MnPd₂ [Pnma], (013)-oriented surface, terminated by MnPd₂ over MnPd₂
functional: DFT (r2SCAN)
workfunction: 4.63 eV

CaAgSb [Pnma], La incorporated on the Ca sublattice, defect formation energy minimized over growth conditions
functional: r2SCAN with HSE06 band edges
remark: further charges may be stable
formation energy for EF in the middle of the band gap: 0.77 eV